Q: What does r2SCAN+rVV10 give for orthorhombic Rb2PrCl5 (Pnma) (absolute temperature 300 K)?
A: The frequency below which heat is carried in 100 nm grains (50%) is 32 cm-1 and the frequency below which heat is carried in 100 nm grains (90%) is 93 cm-1.

Q: What does DFT (r2SCAN) give for monoclinic Pd6Si5 (P21/m)?
A: The resistivity times mean free path along worst axis is 68.1 ×10⁻¹⁶ Ω m².

Q: What does DFT (r2SCAN) give for tetragonal YbF2 (P42/mnm)?
A: The colour CIELAB (L*) is 36, the colour CIELAB (a*) is -12, the colour CIELAB (b*) is 0.00 and the colour CIELAB (C*) is 12.

Task: estimate the r2SCAN with HSE06 band edges result for an oxygen substitutional on fluorine in hexagonal Ag2HfF6 (P-62m) (crystallographic site 3f, (x, y, z) = (0.23, 0, 0)) (remark: further charges may be stable).
Answer: unpaired electrons (charge 0) 1 and unpaired electrons (charge -1) 0.00

Task: estimate the DFT (r2SCAN) result for Hf2Rh2In (P4/mbm).
Answer: bulk modulus 160 GPa

Q: What does r2SCAN+U give for monoclinic Mn(SeO3)2 (P21/c) (absolute temperature 300 K)?
A: The median speed (heat carriers along the best direction) is 2.4 km/s and the median lifetime (heat carriers along the best direction) is 20 ps.

Q: What does DFT (r2SCAN) give for K2NaBrF2 (P4/mmm)?
A: The energy above hull is 33 meV/atom, the cohesive energy is 3.57 eV/atom and the density is 2.86 g/cm³.

Task: estimate the DFT (LDA) result for rhombohedral ordered In0.5Ga0.5P0.25Sb0.75 (R-3m).
Answer: volume 22.9 Å³/atom